Calculated properties

[SevenNet-l3i5 (machine-learned potential)] ZnNi₆Zr (#187): G_VRH = 52.15 GPa, Young's modulus (Voigt–Reuss–Hill average) = 143.0 GPa, elastic modulus C11 = 249.8 GPa, elastic modulus C12 = 158.0 GPa, elastic modulus C13 = 138.9 GPa, elastic modulus C33 = 292.9 GPa
[PET-OMat-S (machine-learned potential)] SrCu4Sn2 (I4/mcm): G_VRH = 26.82 GPa, Young's modulus (Voigt–Reuss–Hill average) = 71.93 GPa, elastic modulus C11 = 118.7 GPa, elastic modulus C12 = 50.21 GPa, elastic modulus C13 = 43.09 GPa, elastic modulus C33 = 176.7 GPa
[MACE-MPA-0 (machine-learned potential)] La2SbTe (Imma): G_VRH = 25.72 GPa, Young's modulus (Voigt–Reuss–Hill average) = 66.00 GPa, Poisson's ratio (Voigt–Reuss–Hill average) = 0.283, polycrystalline longitudinal elastic wave velocity v_l = 3.665 km s⁻¹, transverse sound velocity v_t of the polycrystalline aggregate = 2.016 km s⁻¹, θ_D from the mean sound velocity = 205.3 K
[PBEsol] lanthanum orthoniobate (#13): G_VRH = 58.81 GPa, Young's modulus (Voigt–Reuss–Hill average) = 155.6 GPa, Poisson's ratio (Voigt–Reuss–Hill average) = 0.323, polycrystalline longitudinal elastic wave velocity v_l = 6.088 km s⁻¹, transverse sound velocity v_t of the polycrystalline aggregate = 3.112 km s⁻¹